At the r2SCAN+rVV10 level, SiO2–Na2O glass (79.5 mol% SiO2, 20.5 mol% Na2O) (remark: a learned potential made the glass; this method failed its lab check; its conductivities tend to be low) shows a Allen-Feldman thermal conductivity (600 K) of 0.958 W/(m K).
At the DFT-r2SCAN level, the lanthanum yttrium sulfide LaYS2 (#166) shows a colour CIELAB (L*) of 75, a colour CIELAB (a*) of 11, a colour CIELAB (b*) of 22 and a colour CIELAB (C*) of 25.
According to r2SCAN+rVV10 shifted to the HSE06 gap, KSr2SbBr8 (P2/m) has a refractive index at long wavelengths of 1.93, an electronic permittivity of 3.72, a refractive index at 589 nm of 2.02, a birefringence at long wavelengths of 0.016, a birefringence at 589 nm of 0.011 and a Abbe number of 13.
According to DFT-r2SCAN, the palladium tin silicide Pd5SnSi (#123) has an electron phonon coupling lambda of 0.13, a three lowest branches share of lambda of 34 %, a superconducting temperature of 0.00 K, a superconducting temperature anisotropic of 0.00 K, a Sommerfeld coefficient with phonon enhancement of 2.7 mJ/(K² mol of formula units) and a states of both spins at Fermi level of 0.15 per eV per atom.
According to DFT-r2SCAN, Nb6RhPd (Pm-3) has a volume of 17.2 Å³/atom.
According to r2SCAN+rVV10, the silver bismuth tin selenide AgBi2SnSe5 (#36) has an elastic constant (C11) of 75.1 GPa, an elastic constant (C12) of 27.5 GPa, an elastic constant (C13) of 23.4 GPa, an elastic constant (C22) of 60.8 GPa, an elastic constant (C23) of 29.7 GPa and an elastic constant (C33) of 46.1 GPa.
At the DFT-r2SCAN level, the strontium magnesium iridium oxide Sr3MgIrO6 (#167) (at 600 K) shows a lattice thermal conductivity (a) of 1.9 W/(m K), a lattice thermal conductivity (b) of 1.9 W/(m K) and a lattice thermal conductivity (c) of 2.7 W/(m K).
At the r2SCAN+rVV10 level, WMoS4 (P-6m2) (at 600 K) shows a cubic forces at classical thermal displacements percent of harmonic of 16, a four phonon percent of heat carrying phonons scattering of 9 and a tunnelling percent of conductivity of 0.00.